DFT results

ScAu₂Sn (P4/mmm, tetragonal) was studied in SCAN, where its unit cell volume (Z = 1) equals 76.41 Å³.
Within Stillinger-Weber (force field), Hg₂Zn₂SeTe₃ (P-4m2, tetragonal) is found to have a unit cell volume of 234.9 Å³ and a number of formula units Z of 1.
Ba3AuGa (C2/m) was studied in DFT-r2SCAN, where its unit cell volume (20 atoms) equals 853.8 Å³ and its volume per atom equals 42.69 Å³.
V₂Al₃ (C2/m, monoclinic) was studied in HISS, where its unit cell volume (10 atoms) equals 140.7 Å³.
Within PET-OMAD-S (machine-learned potential), In₇P₂As₅ (R3m, rhombohedral) is found to have a unit cell volume (hexagonal axes) of 1151 Å³ and a number of formula units Z of 3.
Within SOGGA, ZnCd₅S₂Te₄ (P3m1, trigonal) is found to have a unit cell volume of 354.1 Å³ and a number of atoms in the cell of 12.
ZrNb₃Fe₆Ga₂ (P3m1, trigonal) was studied in DFT-r2SCAN, where its unit cell volume (Z = 1) equals 170.3 Å³.
MnCo₃Ga₄ (P4/mmm, tetragonal) was studied in DFT-PBEsol, where its unit cell volume equals 94.20 Å³ and its number of atoms in the cell equals 8.
Mg₂ZrTiO₆ (P4/mmm, tetragonal) was studied in DFT-PBEsol, where its unit cell volume equals 122.5 Å³ and its number of formula units Z equals 1.
Ba₃YInSb₄ (P-43n, cubic) was studied in DFT-r2SCAN, where its unit cell volume equals 2751 Å³ and its number of atoms in the cell equals 72.
Within DFT-PBEsol, Ag₂AlGaSe₂Te₂ (C2, monoclinic) is found to have a unit cell volume of 431.0 Å³, a number of formula units Z of 2 and a volume per atom of 26.94 Å³.
Within r²SCAN+U+rVV10, Mg₃NiO₄ (Pm-3m, cubic) is found to have a unit cell volume (Z = 1) of 73.60 Å³.